Calculated properties

Q: What does DFT (r2SCAN) give for LuFe4Ge2 (Pnnm)?
A: The unit cell volume is 204.8 Å³ and the number of atoms in the cell is 14.

Task: estimate the MACE-MPA-0 (machine-learned potential) result for BaSbAsO6 (P312).
Answer: unit-cell volume 137.1 Å³ and number of atoms in the cell 9

Task: estimate the MS-B86bl result for Lu2S3 (R-3).
Answer: unit cell volume (hexagonal axes) 745.8 Å³ and number of formula units Z 6

Task: estimate the r²SCAN+rVV10 result for K3Tl3MgBr8 (R-3m).
Answer: unit cell volume (hexagonal axes) 1644 Å³ and number of formula units Z 3

Task: estimate the DFT-PBE result for V3CrO8 (C2/m).
Answer: unit cell volume 238.5 Å³ and number of atoms in the cell 24

Q: What does vdW-DF-cx give for sperrylite (platinum diarsenide)?
A: The unit cell volume (Z = 4) is 215.4 Å³.

Q: What does PET-OMAD-S (machine-learned potential) give for Mg2Zn3S4Se (R3m)?
A: The volume of the conventional unit cell (hexagonal axes) is 633.8 Å³, the number of formula units Z is 3 and the volume per atom is 21.13 Å³.

Q: What does DFT-PBEsol give for FeB-type YNi (Pnma)?
A: The cell volume V is 155.1 Å³, the number of formula units Z is 4 and the volume per atom is 19.39 Å³.

Q: What does r²SCAN+rVV10 give for C14H8Cl5O3PS (P-1)?
A: The unit cell volume (64 atoms) is 870.4 Å³.

Q: What does GFN1-xTB (tight binding) give for InB4P3As2 (Imm2)?
A: The unit cell volume is 291.1 Å³ and the number of formula units Z is 2.

Q: What does PET-OMat-S (machine-learned potential) give for Ta2W3 (Fmmm)?
A: The cell volume V is 338.2 Å³ and the number of atoms in the cell is 20.

Task: estimate the r²SCAN+SOC result for InAl5P6 (C222).
Answer: cell volume (24 atoms) 511.5 Å³

Task: estimate the vdW-DF-C09 result for gallium(II) sulfide (P6_3mc).
Answer: volume of the conventional unit cell 344.2 Å³ and number of formula units Z 8

Q: What does DFT (r2SCAN) give for TlPb2AlF8 (P-1)?
A: The unit cell volume (Z = 1) is 189.2 Å³.

Task: estimate the DFT-PBEsol result for Ga4Al2P5As (Cm).
Answer: unit cell volume 494.6 Å³, number of formula units Z 2 and volume per atom 20.61 Å³

Task: estimate the AM05 result for MgCd2ZnTe4 (R3m).
Answer: unit cell volume (hexagonal axes) 788.7 Å³ and number of formula units Z 3